At the r2SCAN, of the electrons alone, at long wavelengths level, Ag3TaTe4 (space group P-43m) shows a Δn of 0.000 and a refr. index of 2.594. At the PBEsol level, SnMg3O4 (space group Cm) shows a ΔE_f of -2.3 eV atom⁻¹.